Calculated properties

compound  symmetry  case  theory  remark  result
gold silver germanide Au6Ag2Ge  Cmmm  -  PET-MAD-S 1.6 (machine-learned potential)  -  volume per atom 18 Å3/atom
half-Heusler LuNiBi  F-43m  -  DFT (r2SCAN)  -  volume per atom 21 Å3/atom
intermetallic SrNi3  R-3m  -  DFT (r2SCAN)  -  computed VBM–CBM gap 0.0 eV
LiAuF4  C2/c  electrons  HSE06+SOC  -  Seebeck coefficient at 600 K and a carrier concentration of 1e+18 cm⁻³ -834 uV/K; Seebeck coefficient at 600 K and a carrier concentration of 1e+19 cm⁻³ -636 uV/K; Seebeck coefficient at 600 K and a carrier concentration of 1e+20 cm⁻³ -438 uV/K; Seebeck coefficient at 600 K and a carrier concentration of 1e+21 cm⁻³ -241 uV/K
barium gallium oxide BaGa4O7  Pmn2_1  Mg incorporated on the Ga sublattice (MgGa), 4b site (0.25, 0.19, 0.48)  r2SCAN with HSE06 band edges  -  number of unpaired electrons per defect of charge +3 2; number of unpaired electrons per defect of charge +1 0.00; number of unpaired electrons per defect of charge 0 1; number of unpaired electrons per defect of charge -1 0.00
amorphous O66.67Sn33.33  -  Ti incorporated on the Sn site (TiSn), mean over sites, Fermi level at the valence band's top, against ω-Ti and grey Sn  DFT (r2SCAN)  the same calculation in HSE06 failed its lab check; a learned potential made the glass  defect formation enthalpy in charge state +1 -4.48 eV; defect formation enthalpy in charge state 0 -4.29 eV
HgZnS2  Pmn21  S vacancy, site 2a at 0 0.11 0.61  DD-RSH-CAM  -  (+2/0) level relative to the valence band maximum 0.83 eV; (+2/0) level's depth below the conduction band minimum 1.06 eV
La6Zr8F47  C2  -  DFT (r2SCAN)  -  2p-projected electron count per F site in the occupied bands 5.5; normalized first moment of the occupied F 2p projected density of states about E_F -7.88 eV
zinc-blende CdS  F-43m  electrons as charge carriers  HSE06+SOC  -  Seebeck coefficient at 300 K and a carrier concentration of 1e+18 cm⁻³ -269 uV/K; Seebeck coefficient at 300 K and a carrier concentration of 1e+19 cm⁻³ -104 uV/K; Seebeck coefficient at 300 K and a carrier concentration of 1e+20 cm⁻³ -27 uV/K
L10 VIr  P4/mmm  Al substituting for Ir, 1 in 16  hybrid DFT (HSE06)  doubtful: the cells may differ in a second way, such as a distortion that only some of them made, so their differences needn't come from the stated change  substitution energy -0.7 eV
Y2Pt3Cu  P63/mmc  (10-10) surface, 4.7 Å film  DFT-PBEsol  -  electronic DOS in a window of about ±0.2 eV centered on the Fermi energy 0.709 states/eV per atom
intermetallic La3CuAg2  P4/mmm  -  DFT (r2SCAN)  metallic, and in good metals electrons carry most of the heat  B/G 2.90; longitudinal speed of sound 3.31 km s⁻¹; shear-wave speed c_s 1.61 km s⁻¹; Debye-averaged speed of sound 1.81 km s⁻¹; Debye temperature (Θ_D) 180 K; minimum lattice thermal conductivity κ_min 0.41 W m⁻¹ K⁻¹
rubidium mercury palladium chloride Rb2Hg2PdCl8  C2/m  -  r2SCAN+rVV10  -  electron band mass 2.60 mₑ
wilkmanite (Ni3Se4)  -  (100) face, terminated by Ni over Se  DFT (r2SCAN)  -  workfunction 5.6 eV
terbium silver telluride TbAgTe2  P-42_1m  -  r2SCAN+rVV10  -  bulk modulus B 47 GPa
SrGeO3  P-1  Cl on O's site, site 2i at 0.42 0.1 0.84  hybrid DFT (HSE06)  -  (+1/-1) level relative to the valence band maximum 3.95 eV; (+1/-1) level's depth below the conduction band minimum 1.30 eV